DFT results

| compound | symmetry | system | theory | remark | result |
|---|---|---|---|---|---|
| AgCuTiS₃ | P2₁/m | - | r²SCAN | - | elastic constant C11 57.6 GPa; elastic constant C12 39.4 GPa; elastic constant C13 45.5 GPa; elastic constant C22 121 GPa; elastic constant C23 38.0 GPa; elastic constant C33 91.3 GPa |
| CuAl₃As₂Se₂ | P-4m2 | - | r²SCAN | - | shear modulus 36.9 GPa; elastic modulus (E) 95.0 GPa; Poisson's ratio 0.29; mass density 4.22 g cm⁻³; K 73.8 GPa; universal elastic anisotropy (AU) 0.59 |
| Pd₁₂P₅ | I4/m | - | r²SCAN | - | ΔHf -0.44 eV atom⁻¹ |
| La6GeAs3Cl2 | C2/m | - | r2SCAN+rVV10 | - | L* value 57; CIELAB a* 2; b* -8; chroma C* 8 |
| Ti₈C₃N₄ | C2/m | - | r²SCAN | - | K0 253 GPa |
| B₈O | Cm | T = 300 K | r²SCAN | - | cubic anharmonic force as a percentage of the harmonic force at classical thermal displacements 11; 100 × τ_4ph⁻¹/τ_total⁻¹ for heat-carrying modes 1; coherence contribution to lattice thermal conductivity in percent 0.00 |
| WMo₂Se₂S₄ | P-6m2 | - | r2SCAN+rVV10 | - | ΔHf -0.85 eV atom⁻¹ |
| Ba₃Sn₂P₄(10-1) slab | P2₁/c | terminated by Sn over P | r2SCAN+rVV10 | - | scalar surface stress ½ Tr f (positive if tensile) 0.2 N/m |
| Tl₃SbS₃ | R3m | - | r2SCAN with spin–orbit coupling | The undoped crystal's own electrons and holes change the coefficient by 10 μV/K or more up to 10¹⁸ per cm³ at 900 K, and the second set's often at heavier doping and lower temperature too. Those values hang on the gap, and on giving electrons and holes the same relaxation time. r2SCAN usually makes a gap too narrow. HSE06 gives these bands a gap of 1.58 eV | intrinsic σ/τ at 900 K 0.0036 ×10¹⁸ per Ω m s |
| Pt₃TeS₅ | Cm | - | vdW-DF-C09 | - | density of states within about 0.2 eV of the Fermi energy 0.154 states/eV per atom |
| B2 cobalt monosilicide | - | uniaxial strain ε = -0.5% along [111] | PBEsol+DMFT | - | largest long-lived d-shell local moment in the paramagnetic state 0.259 Bohr magnetons; largest instantaneous d-shell moment m_inst 1.310 Bohr magnetons; mass enhancement m*/m 1.442 |
| silver orthovanadate (Ag₃VO₄) | R3m | - | r²SCAN | - | calculated minimum direct band gap 1.69 eV |